Simulation summary

r2SCAN with spin–orbit coupling run on ZrTe3 (P2_1/m) (remark: The undoped crystal's own electrons and holes change the coefficient by 10 μV/K or more up to 10²¹ per cm³ at 300 K, up to 10²¹ at 600 K and up to 10²¹ at 900 K, and the second set's often at heavier doping and lower temperature too. Those values, of which some even have their sign reversed, hang on the overlap, and on giving electrons and holes the same relaxation time. r2SCAN can close a real gap. HSE06 gives these bands no gap) finished: undoped Seebeck coefficient α at room temperature (scattering rate ∝ DOS) = -35 μV K⁻¹, undoped Seebeck coefficient α at 600 K (scattering rate ∝ DOS) = -54 μV K⁻¹, undoped Seebeck coefficient α at 900 K (scattering rate ∝ DOS) = -67 μV K⁻¹
r2SCAN run on hexagonal La2O3 (P-3m1), N on O's site next to a vacancy of La (remark: the host may rearrange around N_O–v_La(0)) finished: donor level (+1/0) above E_v = 1.70 eV, transition level (0/-3) above E_v = 1.94 eV
r2SCAN run on Ca5Au6 (Immm) finished: enthalpy of formation = -0.72 eV per atom
PBEsol run on Ca2AuO3 (C2/m) finished: DOS within ~0.4 eV of E_F = 0.089 states/eV per atom
r2SCAN+rVV10 run on C6H6S5 (P21/c) finished: n(C 2p) per atom summed over filled states = 3.2, n(H 1s) per atom summed over filled states = 0.6, occupied H 1s band centre relative to the VBM = -5.56 eV, n(S 3p) per atom summed over filled states = 4.0, occupied S 3p band centre relative to the VBM = -3.39 eV
r2SCAN run on Na2TiV2S6 (C2/m) finished: ħω_p = 0.57 eV, rms band velocity at the Fermi level = 1.29 ×10⁵ m/s, resistivity–mean free path product (ρλ) = 244 ×10⁻¹⁶ Ω m², minimum plasma frequency = 0.18 eV, maximum plasma energy ħω_p = 0.88 eV, ρλ product along the best axis = 113 ×10⁻¹⁶ Ω m²
r2SCAN+U run on K2MnW3O12 (R-3m) finished: Curie point T_c = 9.8 K, mean-field critical temperature = 14 K, Curie–Weiss θ = 14 K, energy width of the spin-wave spectrum = 4.9 meV, spin-wave stiffness constant D = 16 meV Å², micromagnetic exchange stiffness = 0.07 pJ/m
r2SCAN run on CrFe7 (I4/mmm) finished: ρλ figure of merit along the worst transport axis = 18.1 ×10⁻¹⁶ Ω m², current spin polarisation P = 7 %